Calculated properties

compound; space group; case; method; remark; net magnetic moment [μB/atom]
ZnAl₁₀O₁₆; R3m; -; r2SCAN+rVV10; -; 0.0
manganese monotelluride; Cmc2₁; biaxially strained by -1.2% in the (100) plane; DD-RSH-CAM; -; 0.0
Tm2O3; R-3c; -; DFT (r2SCAN); 4f moments left out; 0.0
CsHgF₅; Imma; -; DFT (r2SCAN); -; 0.0
SnHfReS₆; P3m1; -; r2SCAN+rVV10; -; 0.3
RbTl₂PuF₆; P2₁/c; -; DFT (r2SCAN); -; 0.5
Ag₂ICl₂; Immm; -; DFT (r2SCAN); -; 0.0
NaCeCu2Cl8; P-1; -; r2SCAN+U; -; 0.1
RuCoPbO₆; P312; -; r2SCAN-L; -; 0.1
Y₄N₃; R3̄m; -; DFT (r2SCAN); -; 0.0
CoPd₂Pt₂; I4/mmm; -; DFT (r2SCAN); -; 0.7
Ca₂Rh₃Co; R3̄m; -; vdW-DF-cx; -; 0.3
CaTi4S8; C2/m; -; DFT (r2SCAN); -; 0.0
Na4In3RuO8; R-3m; -; DFT (r2SCAN); -; 0.1
CePuO4; R-3m; -; r2SCAN+U; -; 0.7
Zr₄IrAu; F4̄3m; -; DFT (r2SCAN); -; 0.1
HfCo2Cu; P4/mmm; -; DFT (r2SCAN); -; 0.2
Ti2AlC MAX phase; P63/mmc; -; BEEF-vdW; -; 0.0
Ca5CrNi2O8; P4/mmm; -; DFT-PBEsol; -; 0.4
CrRh8Pt2; C2/m; -; DFT (r2SCAN); -; 0.0
Ce₂NiGa₁₂; P4/nbm; -; DFT (r2SCAN); -; 0.0
Ca₂VPt₃Si₄; P4̄m2; -; DFT (r2SCAN); -; 0.0
Sc₂MnAuC; P4/mmm; at a pressure of 6 GPa; DFT (r2SCAN); not the ground state; 0.6
Cs₇Ag₄; P3; -; DFT (r2SCAN); -; 0.0